First-principles data

Task: estimate the rVV10 result for Au2BrI (space group P-421m).
Answer: unit-cell volume 243.6 Å³ and number of formula units Z 2

Task: estimate the r2SCAN+rVV10 result for ordered Al1.5In0.5SiO5 (space group Pnn2).
Answer: unit cell volume 366.9 Å³ and number of atoms in the cell 32

Q: What does HSEsol give for Al35MoN36 (space group P3m1)?
A: The volume of the unit cell (Z = 1) is 743.0 Å³.

Task: estimate the r²SCAN result for simple cubic tin.
Answer: cell volume V 28.53 Å³ and number of atoms in the cell 1

Q: What does SevenNet-l3i5 (machine-learned potential) give for Li4NbCu3O8 (space group C2/m)?
A: The unit cell volume (32 atoms) is 317.1 Å³.

Task: estimate the r²SCAN result for TiTa3N6 (space group Cm).
Answer: cell volume (Z = 6) 731.4 Å³ and volume per atom 12.19 Å³

Task: estimate the r2SCAN+rVV10 result for LaAgTe2 (space group P2_1/c).
Answer: unit cell volume 476.0 Å³, number of formula units Z 4 and volume per atom 29.75 Å³

Q: What does r²SCAN give for AgZn4Al (space group F-43m)?
A: The unit cell volume (Z = 4) is 362.9 Å³ and the volume per atom is 15.12 Å³.

Task: estimate the r2SCAN+U result for LaCrSbO6 (space group Cc).
Answer: unit cell volume (36 atoms) 480.2 Å³

Q: What does HSE06+D3 give for Bi4Te (space group P-3m1)?
A: The cell volume is 492.3 Å³ and the number of formula units Z is 3.

Q: What does r²SCAN give for Na7Zn3Cl13 (space group P63)?
A: The unit cell volume is 1209 Å³ and the number of formula units Z is 2.

Q: What does PBEsol give for CsRbSnBrI5 (space group Imm2)?
A: The cell volume V (18 atoms) is 743.2 Å³.